DFT results

monoclinic Os3RuK2O12 (C2, #5), 189Os nuclear gamma resonance (NGR) spectrum | r2SCAN meta-GGA | ⟨δ⟩ relative to a ¹⁸⁹Ir Mössbauer source -0.73 mm/s